With r2SCAN with HSE06 band edges, we obtain for Nb on Ti's site in Ga4TiO8 (space group C2/m) (remark: further charges may be stable) a (+/0) CTL above the VBM of 3.39 eV and a (+/0) CTL below the CBM of 0.87 eV.

Calculations on Zr3RuN (space group Cmcm, #63) with DFT (r2SCAN) yield a V/N of 16.8 Å³ per atom.

Calculations on Zr5Nb (space group Cmmm, #65) with DFT (r2SCAN) yield a small-sphere absorption in water over the 400–700 nm range of 15 μm²/μm³ and a small-sphere absorption in water over the 700–1350 nm range of 4.8 μm²/μm³.

With DFT (r2SCAN), we obtain for a Pd2Si/BP(110) Schottky contact a specific interface energy γi of 1.99 J/m2.

Calculations on a La_Hg center in ordered Hg0.25Cd0.75Se (space group P-43m, #215) (under the most favorable growth conditions for the defect) with r2SCAN+rVV10 with HSE06 band edges (remark: further charges may be stable) yield an E_f(q = +1, EF = E_VBM) of 0.51 eV and an E_f(q = 0, EF = E_VBM) of 1.57 eV.

Calculations on BaSrGaGe (space group Amm2, #38) with DFT (r2SCAN) yield a zz component of the Ge electric-field-gradient tensor in its principal axis system of -6.05 ×10²¹ V/m², an asymmetry parameter of the electric field gradient at Ge of 0.34, a size of the Ge NMR quadrupolar coupling CQ of 28.7 MHz and a Ge NQR frequency ν_NQR (highest line) of 4.73 MHz.

With hybrid DFT (HSE06), we obtain for C11H9ClN2O2 (space group P-1, #2) a calculated smallest direct gap of 3.93 eV and a calculated band gap including spin-orbit coupling of 3.93 eV.

Calculations on Cs2NaFe(CN)6 (space group P2_1/c, #14) with DFT (r2SCAN) yield a depth of the other spin channel's band edge below the valence band maximum of 0.60 eV and an energy of the other spin channel's band edge above the conduction band minimum of 3.21 eV.

Calculations on Sr2AuZn3 (space group Fmmm) with HSEsol yield a near-Fermi-level density of states (DOS, window half-width ≈ 0.4 eV) of 0.525 states/eV per atom.

With DFT (r2SCAN), we obtain for Na3In3OsO8 (space group R-3m, #166) a conduction-band effective mass of 7.20 mₑ.

Calculations on Ca2NiRuGe2 (space group P-4m2, #115) with DFT (r2SCAN) yield an intraband plasma frequency of 3.38 eV, a √⟨v_F²⟩ of 3.98 ×10⁵ m/s, a bulk resistivity × electron mean free path of 17.8 ×10⁻¹⁶ Ω m², a lowest free-carrier plasma energy of 3.25 eV, a maximum Drude plasma frequency of 3.44 eV and a best-axis ρλ of 16.8 ×10⁻¹⁶ Ω m².

With DFT (r2SCAN), we obtain for WSb2 (space group Pnnm, #58) a heat of formation of 0.40 eV atom⁻¹.

With DFT (r2SCAN), we obtain for LiSrNb2O6F (space group I-4m2, #119) a ⟨V_Bader⟩(Li) of 3.7 Å³, a ⟨V_Bader⟩(Sr) of 15.3 Å³, a ⟨V_Bader⟩(Nb) of 9.6 Å³, a ⟨V_Bader⟩(O) of 16.4 Å³ and a ⟨V_Bader⟩(F) of 11.4 Å³.

With r2SCAN+rVV10 with HSE06 band edges, we obtain for S vacancy in SrBiS2F (space group P4/nmm) (site 2c at 0.25 0.25 0.81, in the growth that favours it most) (remark: further charges may be stable; By its imaginary polar vibration the perfect crystal would distort at 0 K, and these numbers are for the undistorted form) a defect formation energy with EF halfway between the VBM and CBM of 0.10 eV.

With AMSET without the carriers' screening of phonons (r2SCAN's bands fitted to HSE06's, with spin-orbit coupling), we obtain for BiSiSe3 (space group R-3, #148) (temperature: 600, bands: hse06, carriers: electrons, doping: 19) an n-type carrier mobility at 600 K computed with AMSET of 46 cm² V⁻¹ s⁻¹, an AMSET electron mobility along the second-best axis at 600 K of 63 cm² V⁻¹ s⁻¹, a polar optical phonon (POP) fraction of intrinsic electron scattering at 600 K of 94 %, an electron POP scattering rate at 600 K (undoped crystal) of 126.2 per ps, a μn from AMSET at 600 K and 10¹⁹ electrons/cm³ of 37 cm² V⁻¹ s⁻¹ and an electrical conductivity at an electron concentration of 10¹⁹ cm⁻³ and 600 K (AMSET) of 59 S/cm.

Calculations on YRh5Sn2 (space group Immm) with DFT (r2SCAN) yield a V/N of 18.1 Å³ per atom.